Calculated properties

Formula  Symmetry  Theory  Effective longitudinal optical phonon frequency [meV]
Ca3AsBr3  Pm-3m  r2SCAN+rVV10 and r2SCAN  28
ordered CdTe0.75Se0.25  P-43m  r2SCAN+rVV10 and r2SCAN  22